YAt2Br [C2/m] / r²SCAN+rVV10 / enthalpy of formation -1.59 eV per atom
Ce3O8Sn [Pm-3m] / MACE-MPA-0 (machine-learned potential) / enthalpy of formation -3.06 eV per atom
Al5Bi2AsSb2 [R3m] / DFT (r2SCAN) / enthalpy of formation -0.19 eV per atom
HfTi12Sn3 [Pmmm] / DFT (r2SCAN) / enthalpy of formation -0.21 eV per atom
Ag3O4PdY [Pnma] / r²SCAN+rVV10 / enthalpy of formation -1.28 eV per atom
Rh5Co [P4/mmm] / MACE-MPA-0 (machine-learned potential) / enthalpy of formation 0.03 eV per atom
Nb2Rh4Zn3 [C2/m] / DFT (r2SCAN) / enthalpy of formation -0.50 eV per atom
TaCo6Ga5 [Cmmm] / DFT (r2SCAN) / enthalpy of formation -0.23 eV per atom
Cl5Cs2Mn [I4mm] / r²SCAN+U+rVV10 / enthalpy of formation -1.84 eV per atom
FeHf2V3 [P6_3/mmc] / BEEF-vdW (remark: doubtful: it includes the strain energy of another functional's geometry) / enthalpy of formation -0.16 eV per atom
CsMg4P3 [P4/mmm] / DFT (r2SCAN) / enthalpy of formation -0.81 eV per atom
Cu2Nd14P6S7 [R-3m] / DFT (r2SCAN) / enthalpy of formation -1.93 eV per atom
Cu4SnS4 [Pnma] / DFT (r2SCAN) / enthalpy of formation -0.33 eV per atom; vs experiment: formation enthalpy -327.7 kJ/mol (298 K, EMF)
Ba2GaHg3 [Pmm2] / AM05 / enthalpy of formation -0.63 eV per atom
BaMg4Mn6O15 [Im-3m] / r²SCAN+U / enthalpy of formation -2.44 eV per atom
InNa2O4Y [P2/m] / WC / enthalpy of formation -2.40 eV per atom